First-principles data

Tl₂Ca₂RuO₆ (C2/m, no. 12) by r²SCAN -> Ru spin moment magnitude (with SOC) 1.21 μ_B, net spin moment μ_S from a spin-orbit calculation 1.99 μB per formula unit
CeNpSe₂S (Cmcm, no. 63) by r2SCAN+rVV10 -> Ce spin moment magnitude (with SOC) 1.02 μ_B, Np spin moment magnitude (with SOC) 3.44 μ_B, net spin moment μ_S from a spin-orbit calculation 4.86 μB per formula unit
RaCrTeO₆ (C2, no. 5) by r²SCAN -> Cr spin moment magnitude (with SOC) 1.64 μ_B
BaCoSb₂ (Cmcm, no. 63) by r2SCAN+rVV10 -> Co spin moment magnitude (with SOC) 1.20 μ_B
Na₂NpGeTe₄ (P2/m, no. 10) by r2SCAN+rVV10 -> Np spin moment magnitude (with SOC) 3.11 μ_B
K₂PuO₂Cl₄ (C2/m, no. 12) by r2SCAN+U -> Pu spin moment magnitude (with SOC) 1.50 μ_B, net spin moment μ_S from a spin-orbit calculation 1.87 μB per formula unit
PdPt₂Ag (R3̄m, no. 166) by r²SCAN -> Pd spin moment magnitude (with SOC) 0.33 μ_B, net spin moment μ_S from a spin-orbit calculation 0.50 μB per formula unit
HfFe₄Ag (F4̄3m, no. 216) by r²SCAN -> Hf spin moment magnitude (with SOC) 0.55 μ_B, Fe spin moment magnitude (with SOC) 2.64 μ_B, net spin moment μ_S from a spin-orbit calculation 9.18 μB per formula unit
Yb2CdSe4 (Fd-3m) by r2SCAN+rVV10 -> Yb spin moment magnitude (with SOC) 0.58 μ_B
KGdHgSe₃ (Cmcm, no. 63) by r2SCAN+rVV10 -> Gd spin moment magnitude (with SOC) 6.96 μ_B
Fe₃Rh₂Pt₃ (Immm, no. 71) by r²SCAN -> Fe spin moment magnitude (with SOC) 3.36 μ_B, Rh spin moment magnitude (with SOC) 0.69 μ_B, Pt spin moment magnitude (with SOC) 0.39 μ_B, net spin moment μ_S from a spin-orbit calculation 12.23 μB per formula unit
LiCrSnF6 (P312) by r2SCAN+U -> Cr spin moment magnitude (with SOC) 2.41 μ_B, net spin moment μ_S from a spin-orbit calculation 3.00 μB per formula unit
WMnNi₆ (P4/mmm, no. 123) by r²SCAN -> Mn spin moment magnitude (with SOC) 3.81 μ_B
TiMnIr₂ (Fm3̄m, no. 225) by r²SCAN -> Mn spin moment magnitude (with SOC) 3.93 μ_B, Ir spin moment magnitude (with SOC) 0.39 μ_B, net spin moment μ_S from a spin-orbit calculation 4.91 μB per formula unit
KAgFe₂I₈ (P3̄, no. 147) by r2SCAN+U+rVV10 -> Fe spin moment magnitude (with SOC) 3.78 μ_B
Hf₂RuGa₃ (P6₃/mmc, no. 194) by r²SCAN -> Hf spin moment magnitude (with SOC) 0.17 μ_B, net spin moment μ_S from a spin-orbit calculation 0.57 μB per formula unit
Gd₃AcV₄O₁₆ (C222, no. 21) by r²SCAN -> Gd spin moment magnitude (with SOC) 6.85 μ_B, net spin moment μ_S from a spin-orbit calculation 6.97 μB per formula unit
Tl3Cu2MgF9 (P4/mmm) by r²SCAN -> Cu spin moment magnitude (with SOC) 0.77 μ_B, net spin moment μ_S from a spin-orbit calculation 1.99 μB per formula unit
Na₄Mn₃US₈ (R3̄m, no. 166) by r²SCAN -> Mn spin moment magnitude (with SOC) 4.19 μ_B, U spin moment magnitude (with SOC) 0.88 μ_B
La₆PtO₁₂ (R3̄, no. 148) by r²SCAN -> Pt spin moment magnitude (with SOC) 0.48 μ_B, net spin moment μ_S from a spin-orbit calculation 1.60 μB per formula unit
RaReO₄ (I4₁/a, no. 88) by r²SCAN -> Re spin moment magnitude (with SOC) 0.30 μ_B
BaZnWF₇ (P2₁/c, no. 14) by r2SCAN+U -> W spin moment magnitude (with SOC) 1.45 μ_B
PaU2S6 (Immm) by r²SCAN -> Pa spin moment magnitude (with SOC) 0.26 μ_B, U spin moment magnitude (with SOC) 2.05 μ_B, net spin moment μ_S from a spin-orbit calculation 4.67 μB per formula unit
US₂I₂ (C2/m, no. 12) by r2SCAN+rVV10 -> U spin moment magnitude (with SOC) 1.82 μ_B